Simulation summary

BaP3Pd3Sr (Immm, #71) / r²SCAN / CIELAB lightness L* 66 / CIE 1976 a* coordinate 3 / b* (CIELAB color) -1 / chroma C* 3
Cr32N3 (P2/m, #10) / r²SCAN / chromium 3d occupation number per atom 5.0 / occupied Cr 3d band center relative to the Fermi level -2.67 eV / nitrogen 2p occupation number per atom 4.2 / occupied N 2p band center relative to the Fermi level -6.56 eV
OsP2 (010) [Pnnm] with a BN (0001) [P63/mmc] overlayer / r2SCAN+rVV10 with HSE06 band edges / valence band lineup (BN measured from OsP2) -0.891 eV / conduction band lineup (BN measured from OsP2) 3.25 eV
HfZrO4 (101) [P-1] [baddeleyite (-101)] covered by Pt (100) [Fm-3m] / r2SCAN+rVV10 with HSE06 band edges (remark: this method failed a lab check: a barrier's change between two metals on one substrate) / n-type SBH 2.71 eV / p-type SBH 2.66 eV
Cr8Rh (I4/mmm) / r²SCAN / plasma frequency ωp 2.41 eV / Fermi velocity vF (rms) 2.05 ×10⁵ m/s / ρ0 × λ 20.1 ×10⁻¹⁶ Ω m² / smallest principal plasma frequency 2.24 eV / plasma frequency along the direction where it is highest 2.71 eV / ρλ along the most favorable axis 15.8 ×10⁻¹⁶ Ω m²
Li2Ag4P6O18·2H2O (P-1, #2) / r2SCAN + spin-orbit coupling / magnitude of the valence-band spin splitting 0.00 meV / valence-band spin-splitting constant 0.00 eV Å / SOC-induced conduction-band spin splitting 0.00 meV / conduction-band spin-splitting constant α 0.00 eV Å
amorphous Si0.75Ba0.25OxNy (N/(N+O) = 0.53) / r²SCAN (remark: a learned potential made the glass) / dielectric constant κ (static) 9.822
Zr0.952Mo0.048S2 (P-3m1, #164), statistically disordered mixed crystal / r2SCAN+rVV10 / mean atomic volume 22.7 Å3/atom
BeO5Se2 (P-1, #2) / r2SCAN+rVV10 / Be–O nearest-neighbor distance 1.62 Å / Se–O nearest-neighbor distance 1.66 Å
CrF6In3 (Pnnm, #58), double counting: following, bands: r2scan, kelvin: 600 / r2SCAN+DMFT at 600 K, paramagnetic / maximum single-axis long-lived local moment of the paramagnetic phase from DMFT 2.93 μ_B / largest instantaneous local magnetic moment along one axis from DMFT 3.01 μ_B
LiNbO3-type FeO3Sc, T = 600 K / r2SCAN+U / lattice thermal conductivity κL of an individual 100 nm crystallite along the a axis 4.6 W/m·K / phonon thermal conductivity in the b direction inside one 100 nm grain 4.6 W/m·K / phonon thermal conductivity in the c direction inside one 100 nm grain 4.4 W/m·K
BGaH5NO9P2 (P21/c, #14) / r2SCAN shifted to the HSE06 gap / nb(589 nm) 1.58 / real part of the refractive index at 589 nm with the electric field 27° off the a axis 1.58 / refractive index at 589 nm at 13° to the c axis 1.59
Sb/InGaP2 (001) / r²SCAN / interfacial energy per unit area (γ_int) 0.56 J/m²
CuNi4Zn3 (R-3m, #166) / r²SCAN / CIELAB lightness L* 81 / CIE 1976 a* coordinate -1 / b* (CIELAB color) 14 / chroma C* 14
O8Sn7Zn(10-11) (R3, #146) / r2SCAN+rVV10 / surface energy 0.57 J/m²
Ni2RhTe4 (P-1) / r²SCAN / ⟨q_Bader⟩(Ni) 0.07 e / ⟨q_Bader⟩(Rh) -0.17 e / ⟨q_Bader⟩(Te) 0.01 e